DFT results

We ran r²SCAN on Sr3Sc(BO3)3 (R-3) and found that its C_V,m at 50 K is 45 J/(mol K), its C_V,m at 100 K is 126 J/(mol K), its C_V,m at 200 K is 219 J/(mol K), its C_V,m at 298 K is 270 J/(mol K), its C_V,m at 600 K is 346 J/(mol K) and its C_V,m at 1000 K is 376 J/(mol K).
When Tl2Au4S3 (Pmmn) is calculated with r²SCAN, the C_V,m at 50 K is 123.3 J/(mol K), the C_V,m at 100 K is 162.0 J/(mol K), the C_V,m at 200 K is 198.9 J/(mol K), the C_V,m at 298 K is 211.5 J/(mol K), the C_V,m at 600 K is 221.4 J/(mol K) and the C_V,m at 1000 K is 223.2 J/(mol K).
We ran r²SCAN on BaIrO3 (barium iridium trioxide) (C2/c) and found that its C_V,m at 50 K is 27.0 J/(mol K), its C_V,m at 100 K is 55.5 J/(mol K), its C_V,m at 200 K is 88.5 J/(mol K), its C_V,m at 298 K is 104.0 J/(mol K), its C_V,m at 600 K is 118.5 J/(mol K) and its C_V,m at 1000 K is 122.5 J/(mol K).
When Ca2InNbO6 (P21/c) is calculated with r²SCAN, the C_V,m at 50 K is 27 J/(mol K), the C_V,m at 100 K is 84 J/(mol K), the C_V,m at 200 K is 161 J/(mol K), the C_V,m at 298 K is 198 J/(mol K), the C_V,m at 600 K is 234 J/(mol K) and the C_V,m at 1000 K is 244 J/(mol K).